| crystal | space group | method | result |
|---|---|---|---|
| delta-dinickel silicide | - | r²SCAN | average Bader volume of Ni 10.8 Å³; average Bader volume of Si 10.3 Å³ |
| KNa3Th2Te6 | C2/m | r2SCAN+rVV10 | average Bader volume of K 20.7 Å³; average Bader volume of Na 10.6 Å³; average Bader volume of Th 24.4 Å³; average Bader volume of Te 51.8 Å³ |